First-principles data

MoSI in P-1 / HSE06 / theoretical least direct gap: 0.90 eV
phosphorus oxynitride (PON) in Pmn21 / r²SCAN / theoretical least direct gap: 4.54 eV
indium(I) chloride (InCl) in Pnma / PBE / theoretical least direct gap: 1.66 eV
C28P2OCl6 in P3, spin-restricted / r2SCAN+rVV10 / theoretical least direct gap: 0.22 eV